At the r2SCAN level, the monoclinic dibarium trisilicate(001) surface (P2₁) (outermost layer O, subsurface Ba) shows a calculated surface bandgap E_g of 1.79 eV. According to r2SCAN, cubic Pd₇Ag (Fm-3m) has a CIE 1976 lightness of 86, a redness (a*) of 0.00, a b* value of 2 and a CIE 1976 a,b chroma of 2. At the HSE06 level, orthorhombic BaFePtP₂ (F222) (-3% strain applied along the [110] axis) (remark: doubtful: it relaxed to a cell whose proportions differ from the given one's by over 8%) shows a volume of 20.2 Å³ per atom. According to r2SCAN, trigonal BiTiNbO₆ (P-31c) has an average electron effective mass of 0.97 m_0. At the r2SCAN+rVV10 with HSE06 band edges level, V_S in cubic RbPaS₃ (Pm-3m) (in the growth environment that most promotes this defect) (remark: further charges may be stable) shows a defect formation energy at the valence band maximum (q = +2) of -0.75 eV and a defect formation energy at the valence band maximum (q = +1) of 0.37 eV. At the r2SCAN+rVV10 level, tetragonal LiAuIn₂Se₄ (I-42m) shows an in-plane (ab) hole effective mass of 0.68 m_0 and a hole effective mass along the c axis of 0.99 m_0. According to r2SCAN+rVV10, rhombohedral Sr₃La₃ScTe₈ (R-3m) has an absolute value of eQV_zz/h at the lanthanum nucleus of 8.76 MHz, a La NQR frequency ν_NQR (highest line) of 1.86 MHz, a zz component of the Sc electric-field-gradient tensor in its principal axis system of -0.44 ×10²¹ V/m², a η of the EFG at Sc of 0.00, an absolute value of eQV_zz/h at the scandium nucleus of 2.32 MHz and a Sc NQR frequency ν_NQR (highest line) of 0.496 MHz. According to HSE06, LaAgSn (P63mc) (remark: without LO-TO splitting) has a highest optical phonon frequency at Γ of 155 1/cm.